First-principles data

Task: estimate the r²SCAN result for Rh5Ge3 in Pbam, No. 55.
Answer: bulk modulus K 183 GPa